First-principles data

With r²SCAN+rVV10, we obtain for single-layer GaTe/Pt (111) a unrelaxed work of separation of 1.279 J/m², a spacing of 2.421 Å, a work function of the contact of 5.819 eV and a change of vacuum level on adding the sheet of -1.356 eV.